Computed values

Compound, Symmetry, Theory, Remark, Result
cubic Mn1 Mo2 Re1, F-43m, r2SCAN meta-GGA, not the ground state; doubtful, net magnetic moment 2.15 μB per formula unit
triclinic Hg2 Ir1 O6 Rb2, P-1, r2SCAN meta-GGA, -, magnetic moment 0.00 μB/formula unit
tetragonal C3 Mo2 V2, I4/mmm, r2SCAN meta-GGA, -, total magnetic moment per formula unit 0.00 μB
tetragonal Ga2 Pb1 Te1, I-42d, r²SCAN+rVV10, -, total spin moment per formula unit 0.00 μB
tetragonal Fe1 Pd1 Pt2, P4/mmm, revTPSS, not the ground state, total magnetic moment 4.44 μB per formula unit
monoclinic Fe2 Mn1 O6 Sr2, C2/m, r2SCAN meta-GGA, another spin order may be lower, total spin moment per formula unit 12.99 μB
Mg8V5O16, C2/m, r2SCAN meta-GGA, -, total magnetic moment 0.00 μB per formula unit
trigonal C27 Ca26 Cd1 Se9, P3m1, B3LYP, -, total spin moment 0.00 μB/formula unit
orthorhombic Fe2 Hf1 La1, Pmm2, r2SCAN meta-GGA, the magnetic order is undecided, magnetic moment 3.79 μB/formula unit
tetragonal Ge2 Mn1 Ni1 Sr1, I-4m2, HSE06 hybrid DFT, -, net magnetic moment 3.55 μB per formula unit
tetragonal Co2 Ga1 Y3, P4/mmm, DFT (PBEsol), other calculations of this phase find no net moment, magnetic moment per formula unit 0.98 μB
trigonal copper iron selenide, P3m1, DFT-LDA, another spin order may be lower, total magnetic moment per formula unit 3.64 Bohr magnetons
cubic silver hexachloroplatinate, Fm-3m, r²SCAN+rVV10, -, total spin moment 0.00 μB per formula unit
tetragonal La1 Li2 Np1 O2 Te2, P4mm, r2SCAN meta-GGA, -, total spin moment 0.00 μB per formula unit
monoclinic Ag1 K3 S4 Sn1, P21, r2SCAN meta-GGA, -, magnetic moment 0.00 μB per formula unit
cubic Cd1 Tm1, Pm-3m, r2SCAN meta-GGA, other calculations of this phase find no net moment, total magnetic moment 1.55 μB per formula unit